DFT results

LaAuTeS [Pbcm, No. 57]; r2SCAN+rVV10; V_zz(La) -5.03 ×10²¹ V/m²; EFG asymmetry (La) 0.22; magnitude of the La quadrupole coupling constant 25.0 MHz; highest La NQR frequency 5.34 MHz; V_zz(Te) 26.1 ×10²¹ V/m²; EFG asymmetry (Te) 0.99
PtCu2Au [P4/mmm]; r²SCAN; V_zz(Cu) -0.32 ×10²¹ V/m²; EFG asymmetry (Cu) 0.00; magnitude of the Cu quadrupole coupling constant 1.68 MHz; highest Cu NQR frequency 0.840 MHz
FeNiCu [Imm2, No. 44]; r²SCAN; V_zz(Fe) -2.83 ×10²¹ V/m²; EFG asymmetry (Fe) 0.00; V_zz(Ni) 1.01 ×10²¹ V/m²; EFG asymmetry (Ni) 0.39; magnitude of the Ni quadrupole coupling constant 3.96 MHz; highest Ni NQR frequency 2.03 MHz
NaTlNiCl6 [P-31c, No. 163]; r2SCAN+U+rVV10; V_zz(Ni) 0.108 ×10²¹ V/m²; EFG asymmetry (Ni) 0.00; magnitude of the Ni quadrupole coupling constant 0.424 MHz; highest Ni NQR frequency 0.212 MHz; V_zz(Cl) -12.6 ×10²¹ V/m²; EFG asymmetry (Cl) 0.65
Ba2GePo2S2 [P2_1/m, No. 11]; r2SCAN+rVV10; V_zz(Ge) -1.61 ×10²¹ V/m²; EFG asymmetry (Ge) 0.58; magnitude of the Ge quadrupole coupling constant 7.62 MHz; highest Ge NQR frequency 1.24 MHz; V_zz(S) 12.9 ×10²¹ V/m²; EFG asymmetry (S) 0.06
Hf5In2Al [I4/mmm, No. 139]; r²SCAN; V_zz(In) -14.5 ×10²¹ V/m²; EFG asymmetry (In) 0.00; magnitude of the In quadrupole coupling constant 271 MHz; highest In NQR frequency 45.1 MHz; V_zz(Al) -0.31 ×10²¹ V/m²; EFG asymmetry (Al) 0.00
Cr3RhN [Pm-3m, No. 221]; r²SCAN; V_zz(N) -0.21 ×10²¹ V/m²; EFG asymmetry (N) 0.00; magnitude of the N quadrupole coupling constant 0.104 MHz; highest N NQR frequency 0.078 MHz
YV6Sn2Ge4 [P6/mmm, No. 191]; r²SCAN; V_zz(Sn) -24.4 ×10²¹ V/m²; EFG asymmetry (Sn) 0.00
RbRu2(P2O7)2 [P-1, No. 2]; r²SCAN; V_zz(Rb) 7.81 ×10²¹ V/m²; EFG asymmetry (Rb) 0.82; magnitude of the Rb quadrupole coupling constant 25.2 MHz; highest Rb NQR frequency 13.9 MHz
CrMn2AlC [P4/mmm, No. 123]; r²SCAN; V_zz(Cr) -12.0 ×10²¹ V/m²; EFG asymmetry (Cr) 0.18; magnitude of the Cr quadrupole coupling constant 43.7 MHz; highest Cr NQR frequency 22.0 MHz; V_zz(Mn) -10.1 ×10²¹ V/m²; EFG asymmetry (Mn) 0.26
MnFeSi2 [P4/mmm, No. 123]; r²SCAN; V_zz(Si) 0.00 ×10²¹ V/m²
Mn2FeTi3(PO4)6 [R3]; r2SCAN+U; V_zz(Fe) -18.1 ×10²¹ V/m²; EFG asymmetry (Fe) 0.00